DFT results

Q: What does r2SCAN+rVV10 give for Ba12MoSn2SbP12 (P1, no. 1)?
A: The total magnetic moment is 0.00 μB/formula unit.